AcON (space group C2/m, monoclinic) was studied in r2SCAN shifted to the HSE06 gap, where its n(0) equals 2.39, its high-frequency dielectric constant ε_∞ equals 5.72, its real part of the complex refractive index at 589 nm equals 3.35, its long-wavelength refractive-index anisotropy equals 0.671, its Δn(589 nm) equals 2.105 and its direct absorption onset at α = 1 μm⁻¹ equals 2.01 eV.
Within r2SCAN, CmFeAsO (space group P4/nmm) is found to have an effective mass of electrons of 2.30 m_e.